Task: estimate the DFT-PBEsol result for cubic RuPd3Si8 in Pm-3m, cubic.
Answer: cell volume 184.9 Å³, number of atoms in the cell 12 and volume per atom 15.41 Å³

Task: estimate the DFT-r2SCAN result for orthorhombic Ti2TaZrSi4 in Pmmm, orthorhombic.
Answer: unit cell volume (Z = 1) 125.5 Å³ and volume per atom 15.68 Å³

Task: estimate the Tersoff (force field) result for tetragonal ordered Si0.25Ge0.75 in P-4m2, tetragonal.
Answer: conventional cell volume (4 atoms) 87.74 Å³ and volume per atom 21.93 Å³

Q: What does DFT-r2SCAN give for monoclinic HgCu2SiSeTe3 in Cc, monoclinic?
A: The unit cell volume (Z = 4) is 865.3 Å³.